Crystal	Symmetry	Functional	me* at 14° from b [m0]	Conduction-band effective mass 18° off the bc-plane normal [m0]
C9H12Cl2N4	#2	r²SCAN+rVV10	3.6	13